Computed values

Calculations on cubic Tb4CoCd (space group F-43m) with r2SCAN+DMFT at 600 K with a fixed double counting (remark: 4f levels left out) yield a relative DMFT spectral weight of the magnetic ions at the poorer gap edge (taken as 0 for no gap or a gap set by a wide band) of 0.00 % and an electronic heat capacity coefficient by DMFT of 9.6 mJ/(mol K²).